At the r2SCAN level, Bi10Se3 [R-3m] shows a T_vis (daylight, 10 nm thick film) of 11 %, a localized surface plasmon resonance quality factor −ε1/ε2 at 633 nm of 0.00, a R at 633 nm of 57 %, a 633 nm reflectivity contrast between light polarizations of 7 points, a mean imaginary relative permittivity ε″ due to interband transitions in the 800–2500 nm range of 27.0 and a spectrally averaged (700–1350 nm) volume-normalised absorption of a small nanosphere in water of 3.0 μm² per μm³.